Hf3Ru4Ge [No. 47] / r²SCAN / average Bader volume of Hf 12.3 Å^3 / average Bader volume of Ru 19.1 Å^3 / average Bader volume of Ge 14.6 Å^3
RbAg2AuS2 [No. 12] / PBEsol / ΔHf -0.42 eV per atom
perovskite-type HoRh3B / r²SCAN / average Bader volume of Ho 14.0 Å^3 / average Bader volume of Rh 17.2 Å^3 / average Bader volume of B 6.4 Å^3
Mg2Au [No. 140] / the bands' velocities (r²SCAN, with PBEsol's spin-orbit correction) / ħω_p (r²SCAN) 6.58 eV
NbNiAs [No. 62] / r²SCAN / bulk elastic modulus 201 GPa
interface of InAs with In0.25Al0.25Ga0.5As, (001) orientation, at the in-plane lattice constant of InP / HSE06 + SOC / conduction band discontinuity ΔEc (positive if higher in In0.25Al0.25Ga0.5As) 0.527 eV / valence band discontinuity ΔEv (positive if higher in InAs) 0.199 eV / calculated Eg(InAs) 0.319 eV / calculated Eg(In0.25Al0.25Ga0.5As) 1.04 eV
Ba2CuTeO6 [C2/m] / revPBE+D3 (remark: the highest polar mode's) / zone-center transverse-optic mode frequency ωTO 642 cm-1
Ca3SnSi2O9 [No. 14], 119Sn Mössbauer parameters / r²SCAN / Sn isomer shift relative to CaSnO3 or SnO2 0.11 mm/s / quadrupole splitting ΔEQ of Sn -0.86 mm/s / Vzz(Sn) 9.22 ×10²¹ V/m² / electric field gradient asymmetry η at the tin nucleus 0.88
Ag(111) on LiF(001) (rock salt structure) / r²SCAN+rVV10 (remark: this method failed a lab check: a work of adhesion's change between two substrates) / interfacial work of separation 0.370 J/m² / work of adhesion (limited to the metal's work of cohesion) 0.366 J/m² / Young contact angle θY 135 degrees
LiHf4Te8 [C2/m] / r²SCAN / spin polarization of the current (negative for minority spin) 0.00 % / smallest principal plasma frequency 0.84 eV / maximum directional plasma frequency ωp,max 2.91 eV / resistivity scaling figure of merit ρ0 × λ 39.1 10⁻¹⁶ Ω m² / (ρλ)_min (best transport axis) 27.3 10⁻¹⁶ Ω m² / resistivity times electron mean free path along the axis where the product is largest 286.6 10⁻¹⁶ Ω m²
Ba2InO4 [I4/mmm] / r²SCAN / luminous transmittance T_lum for a 10 nm thin film 89 % / hyperbolic bandwidth 0.04 eV / average interband dielectric loss factor ε″ over the 800–2500 nm band 6.4
Y2VPO8 [No. 119] / LDA (remark: doubtful: it includes the strain energy of another functional's geometry) / ΔHf -3.33 eV per atom
zinc phosphorus triselenide (Zn2P2Se6) [No. 12] / r²SCAN+rVV10 / elastic tensor component C44 7.3 GPa / elastic tensor component C55 6.9 GPa / elastic tensor component C66 35.7 GPa / elastic tensor component C15 2.6 GPa / elastic tensor component C25 -2.8 GPa / elastic tensor component C35 -0.4 GPa
VPd5Al [No. 123] / r²SCAN / magnetization M 0.00 Bohr magnetons per atom
Au5Cu4Ge [P4/mmm] / HSE06 (remark: doubtful: it includes the strain energy of another functional's geometry) / ΔHf -0.02 eV per atom
LaRuPN [No. 129] / r²SCAN / average La Bader charge 1.76 e / average Ru Bader charge -0.26 e / average P Bader charge 0.46 e / average N Bader charge -1.97 e
LuPt7 [No. 225] / r²SCAN / volumetric mass density 20.02 g/cc / decomposition energy ΔEd (compound minus competing phases) 21 meV/atom / cohesive energy of the solid 6.05 eV per atom / electronic DOS g(EF) 1.10 per eV per atom
NiBi2 on H-terminated diamond(001) / r²SCAN / interface energy per unit area 0.65 J/m²
Zn3HgSe4 [No. 42], ordered variant in Aem2 / SevenNet-0 (machine-learned potential) / ΔE relative to the Pmm2 configuration -0.761 meV/atom
Ba4Ta2O9 [No. 15] / HSE06 / calculated band-gap energy 4.98 eV
Rb4PbBr6 [No. 167] / r²SCAN+rVV10 / average on-site force constant of Rb 25 N/m / average on-site force constant of Pb 76 N/m / average on-site force constant of Br 33 N/m
Sn3S2Se4 [No. 164] / r²SCAN+D3(BJ) / atomic volume 25.2 Å^3/atom
AgBSe2 [No. 2] / r²SCAN+rVV10 / distance to the convex hull 117 meV/atom / cohesive energy of the solid 3.77 eV per atom / volumetric mass density 4.78 g/cc
Zr3Ta2Ti3Si8 [No. 6], neutral missing Zr atom (v(Zr)) (site 1 of 3), 32 atoms/cell / HISS / average DOS within approximately ±0.4 eV of the Fermi level 0.308 states/eV per atom
CaCrSi4O10 [P4/ncc] / r²SCAN+U / calculated band-gap energy 3.33 eV
Pd2CuGa [No. 139] / r²SCAN (remark: metallic, and in good metals electrons carry most of the heat) / bulk-to-shear modulus ratio 2.94 / longitudinal sound velocity 4.92 km/s / shear wave velocity 2.38 km/s / average sound velocity 2.68 km/s / Debye temperature 333 K / amorphous limit of the lattice thermal conductivity 0.94 W/m-K
V2O3(OH)2 [C2/m], (20-1) surface, ending in half a plane of O over H, from the bulk band edges / HSE06 / surface ionization potential 7.83 eV
CaAg3Zn2 [No. 191] / PBEsol / stiffness matrix element C33 133.6 GPa / stiffness matrix element C44 37.08 GPa / polarization-averaged intraband plasma energy 6.617 eV / ħω_p,ab 5.667 eV / bare c-axis plasma frequency ωp,c 8.194 eV / direction-averaged ρλ 11.49 10⁻¹⁶ Ω m²
CaAgP [Pnma], at 300 K / r²SCAN / cubic force at classical thermal amplitudes (% of harmonic) 20 / Γ_4ph as a percentage of Γ_total for heat-carrying phonons 18 / percentage contribution of tunneling to thermal conductivity 10
Sc2HfRh3Si3 [No. 38] / r²SCAN / density of states at the Fermi level with spin-orbit coupling 0.48 per eV per atom / atomization energy per atom with SOC 5.99 eV per atom
La2Pt4GaAl3 [No. 115] / PBEsol / atomic volume 19.1 Å^3/atom
ZrV2C [No. 194] / optB88-vdW (remark: doubtful: it includes the strain energy of another functional's geometry) / ΔHf -0.27 eV per atom